Computed values

At the r²SCAN level, V2Se3 (P-1) shows a conventional cell volume (10 atoms) of 203.9 Å³.